calcium thioaluminate (CaAl2S4) (space group I422, No. 97) | r2SCAN | volume of the conventional unit cell: 308.0 Å³ | number of formula units Z: 2
cesium copper silver oxide Cs2CuAgO2 (space group Fmmm, No. 69) | HSE06 | cell volume V (Z = 8): 1267 Å³
vanadyl arsenate (VO(AsO4)) (space group P1, No. 1) | r2SCAN | conventional cell volume: 180.2 Å³ | number of formula units Z: 2
KZrO3 (space group C2/m) | MACE-MPA-0+D3(BJ) (machine-learned potential) | unit cell volume: 296.8 Å³ | number of atoms in the cell: 20
AgSc2AsSe2 (space group I-4m2) | HSE06 | cell volume (12 atoms): 336.2 Å³
Sr2Ti2O5 (space group P4/mmm) | SevenNet-l3i5 (machine-learned potential) | unit cell volume: 120.9 Å³ | number of atoms in the cell: 9
SnGePb12 (space group R3m, No. 160) | AM05 | volume of the conventional unit cell (hexagonal axes, 42 atoms): 1706 Å³
Na-Li-Pb compound Na2LiPb (space group F-43m, No. 216) | LDA | unit cell volume: 372.3 Å³ | number of atoms in the cell: 16
Bh CoPt (space group P-6m2) | PBE | volume of the conventional unit cell (2 atoms): 27.37 Å³
K3NaSe4O10 (space group Pm, No. 6) | MACE-MPA-0+D3(BJ) (machine-learned potential) | cell volume: 333.3 Å³ | number of formula units Z: 1
thorium niobium carbide ThNbC2 (space group Pnma, No. 62) | PBEsol | volume of the unit cell (16 atoms): 234.4 Å³
Ag2SiTe2Se (space group Imm2, No. 44) | r2SCAN+rVV10 | cell volume (12 atoms): 334.0 Å³
cubic Laves phase YNi2 | PBEsol | unit cell volume: 353.0 Å³ | number of formula units Z: 8 | volume per atom: 14.71 Å³
pyrite palladium diselenide | MACE-MPA-0 (machine-learned potential) | unit-cell volume: 245.0 Å³ | number of formula units Z: 4
manganese indium tin carbide Mn6InSnC2 (space group P4/mmm, No. 123) | PBEsol | volume of the unit cell: 114.2 Å³ | number of atoms in the cell: 10
YNi5 (space group P6/mmm) | PBEsol | unit cell volume: 78.22 Å³ | number of formula units Z: 1
W-Co compound WCo (space group P-6m2, No. 187) | PBEsol | unit-cell volume: 26.14 Å³ | number of atoms in the cell: 2
CaZrO3 (space group R-3) | r2SCAN | volume of the conventional unit cell (hexagonal axes, 30 atoms): 409.8 Å³
hafnium lead carbide Hf2Pb2C (space group R-3m, No. 166) | vdW-DF-cx | unit cell volume (hexagonal axes): 306.1 Å³ | number of atoms in the cell: 15
Ti-Pd-Au compound Ti4PdAu (space group P4/mmm, No. 123) | r2SCAN+SOC | cell volume: 98.64 Å³ | number of atoms in the cell: 6
RhCo (space group P-3m1) | PBEsol | cell volume (Z = 3): 73.05 Å³ | volume per atom: 12.18 Å³
Ta2SiGe3 (space group P3m1, No. 156) | optB86b-vdW | volume of the unit cell: 139.0 Å³ | number of formula units Z: 1
Fe3O4F (space group Cc, No. 9) | r2SCAN+U | cell volume: 332.8 Å³ | number of atoms in the cell: 32
LaAu2GeSi (space group I4mm, No. 107) | r2SCAN | unit cell volume (Z = 2): 202.6 Å³
Y2TaNbN4O2 (space group C2, No. 5) | LDA | unit cell volume (20 atoms): 240.4 Å³
AuAsO3 (space group C2/c, No. 15) | PBE | volume of the unit cell: 862.8 Å³ | number of atoms in the cell: 40
chalcopyrite magnesium germanium arsenide | SevenNet-0+D3(BJ) (machine-learned potential) | volume of the unit cell: 391.6 Å³ | number of formula units Z: 4 | volume per atom: 24.47 Å³
LiRaSF (space group P4/nmm, No. 129) | HSE06 | unit cell volume: 169.2 Å³ | number of atoms in the cell: 8
calcium aluminum gallium oxide Ca4AlGa3O10 (space group Fmm2, No. 42) | PBEsol | cell volume V: 864.7 Å³ | number of atoms in the cell: 72
Hg2Zn2STe3 (space group Pmmm, No. 47) | GAM | unit cell volume: 227.2 Å³ | number of formula units Z: 1
Sc4CF6 (space group P42/nmc) | r2SCAN | volume of the unit cell (22 atoms): 282.9 Å³
Sc-Mn-Fe-Ru compound Sc2MnFeRu2 (space group Ama2, No. 40) | r2SCAN | cell volume: 378.0 Å³ | number of formula units Z: 4